DFT results

Zr3TeI7 (P3m1) was studied in r²SCAN+rVV10, where its 4d-projected electron count per Zr site in the occupied bands equals 2.9, its zirconium 4d band centre (filled states only, valence band top at zero) equals -2.51 eV, its 5s-projected electron count per Te site in the occupied bands equals 1.8, its tellurium 5s band centre (filled states only, valence band top at zero) equals -10.92 eV, its 5p-projected electron count per Te site in the occupied bands equals 4.3 and its tellurium 5p band centre (filled states only, valence band top at zero) equals -2.44 eV.

Within r²SCAN+rVV10, Fr4CrS4 (P42/nmc) is found to have a 3d-projected electron count per Cr site in the occupied bands of 4.8, a chromium 3d band centre (filled states only, valence band top at zero) of -2.48 eV, a 3p-projected electron count per S site in the occupied bands of 5.0 and a sulfur 3p band centre (filled states only, valence band top at zero) of -2.00 eV.

monoclinic Ga₆IrY₂ (#12) was studied in r2SCAN, where its 4d-projected electron count per Y site in the occupied bands equals 2.2, its yttrium 4d band centre (filled states only, Fermi level at zero) equals -2.64 eV, its 5d-projected electron count per Ir site in the occupied bands equals 8.0, its iridium 5d band centre (filled states only, Fermi level at zero) equals -3.01 eV, its 4s-projected electron count per Ga site in the occupied bands equals 1.0 and its gallium 4s band centre (filled states only, Fermi level at zero) equals -6.69 eV.

Within r2SCAN, tetragonal Ir₂RhMn (#123) is found to have a 3d-projected electron count per Mn site in the occupied bands of 5.6, a manganese 3d band centre (filled states only, Fermi level at zero) of -2.79 eV, a 4d-projected electron count per Rh site in the occupied bands of 8.2, a rhodium 4d band centre (filled states only, Fermi level at zero) of -3.05 eV, a 5d-projected electron count per Ir site in the occupied bands of 7.9 and an iridium 5d band centre (filled states only, Fermi level at zero) of -3.35 eV.

Within r²SCAN+rVV10, TiVTe4 (C2/m) is found to have a 3d-projected electron count per Ti site in the occupied bands of 2.8, a titanium 3d band centre (filled states only, Fermi level at zero) of -2.26 eV, a 3d-projected electron count per V site in the occupied bands of 3.8, a vanadium 3d band centre (filled states only, Fermi level at zero) of -1.74 eV, a 5s-projected electron count per Te site in the occupied bands of 1.8 and a tellurium 5s band centre (filled states only, Fermi level at zero) of -11.12 eV.

Within r2SCAN, LaRu2B2 (I4/mmm) is found to have a 2p-projected electron count per B site in the occupied bands of 2.3 and a boron 2p band centre (filled states only, Fermi level at zero) of -3.43 eV.

Within r2SCAN, Ir4PdB4 (P-1) is found to have a 5d-projected electron count per Ir site in the occupied bands of 7.8, an iridium 5d band centre (filled states only, Fermi level at zero) of -4.05 eV, a 4d-projected electron count per Pd site in the occupied bands of 9.2, a palladium 4d band centre (filled states only, Fermi level at zero) of -2.60 eV, a 2p-projected electron count per B site in the occupied bands of 2.4 and a boron 2p band centre (filled states only, Fermi level at zero) of -5.31 eV.

rhombohedral NiMn₂V₃P₆O₂₄ (#146) was studied in r²SCAN+U, where its 3d-projected electron count per Ni site in the occupied bands equals 8.2, its nickel 3d band centre (filled states only, valence band top at zero) equals -2.11 eV, its 3d-projected electron count per Mn site in the occupied bands equals 5.1, its manganese 3d band centre (filled states only, valence band top at zero) equals -2.30 eV, its 3d-projected electron count per V site in the occupied bands equals 2.9 and its vanadium 3d band centre (filled states only, valence band top at zero) equals -3.64 eV.

Within r²SCAN+rVV10, As2Se2S (R-3m) is found to have a 4s-projected electron count per As site in the occupied bands of 1.9, an arsenic 4s band centre (filled states only, valence band top at zero) of -10.41 eV, a 4p-projected electron count per As site in the occupied bands of 2.7, a 4p-projected electron count per Se site in the occupied bands of 4.2, a selenium 4p band centre (filled states only, valence band top at zero) of -3.14 eV and a 3p-projected electron count per S site in the occupied bands of 4.5.

monoclinic PdCeCsCl₆ (#5) was studied in r²SCAN+U, where its 5p-projected electron count per Cs site in the occupied bands equals 6.0, its cesium 5p band centre (filled states only, valence band top at zero) equals -7.64 eV, its 5d-projected electron count per Ce site in the occupied bands equals 1.5, its 4f-projected electron count per Ce site in the occupied bands equals 1.2, its cerium 4f band centre (filled states only, valence band top at zero) equals -0.17 eV and its 4d-projected electron count per Pd site in the occupied bands equals 8.8.

monoclinic C₄H₉ClN₂ (#15) was studied in r²SCAN+rVV10, where its 2p-projected electron count per C site in the occupied bands equals 2.8, its carbon 2p band centre (filled states only, valence band top at zero) equals -4.62 eV, its 1s-projected electron count per H site in the occupied bands equals 0.6, its hydrogen 1s band centre (filled states only, valence band top at zero) equals -6.31 eV, its 2p-projected electron count per N site in the occupied bands equals 4.1 and its nitrogen 2p band centre (filled states only, valence band top at zero) equals -5.33 eV.

Within r2SCAN, rhombohedral BiZr₂As (#166) is found to have a 4s-projected electron count per As site in the occupied bands of 1.5, an arsenic 4s band centre (filled states only, Fermi level at zero) of -11.96 eV, a 4p-projected electron count per As site in the occupied bands of 3.7 and an arsenic 4p band centre (filled states only, Fermi level at zero) of -4.11 eV.

Within r2SCAN, tetragonal InPtSi (#129) is found to have a 3p-projected electron count per Si site in the occupied bands of 2.6 and a silicon 3p band centre (filled states only, Fermi level at zero) of -4.44 eV.

orthorhombic PaTl₃S₄ (#65) was studied in r²SCAN+rVV10, where its 6s-projected electron count per Tl site in the occupied bands equals 1.9, its thallium 6s band centre (filled states only, valence band top at zero) equals -4.65 eV, its 6p-projected electron count per Tl site in the occupied bands equals 0.9, its 6d-projected electron count per Pa site in the occupied bands equals 2.7, its 5f-projected electron count per Pa site in the occupied bands equals 1.6 and its protactinium 5f band centre (filled states only, valence band top at zero) equals -1.91 eV.

rhombohedral Bi₇SnIn₁₂ (#148) was studied in r²SCAN+rVV10, where its 6s-projected electron count per Bi site in the occupied bands equals 1.8, its bismuth 6s band centre (filled states only, Fermi level at zero) equals -10.64 eV, its 6p-projected electron count per Bi site in the occupied bands equals 3.1 and its bismuth 6p band centre (filled states only, Fermi level at zero) equals -2.53 eV.

YAu2Ga (P63/mmc) was studied in r2SCAN, where its 4p-projected electron count per Ga site in the occupied bands equals 2.5 and its gallium 4p band centre (filled states only, Fermi level at zero) equals -3.26 eV.